Ni12In3Sb in #123, antimony-121 Mössbauer spectra by r²SCAN => isomer shift against InSb (Sb) 2.84 mm/s, quadrupole coupling (Sb) -0.63 mm/s, field gradient Vzz (Sb) 1.44 ×10²¹ V/m², field gradient's asymmetry (Sb) 0.00
RbMnSbSe3 in Cmc21, 121Sb Mössbauer spectrum by r2SCAN+rVV10 => isomer shift against InSb (Sb) -7.45 mm/s, quadrupole coupling (Sb) 1.54 mm/s, field gradient Vzz (Sb) -3.50 ×10²¹ V/m², field gradient's asymmetry (Sb) 0.37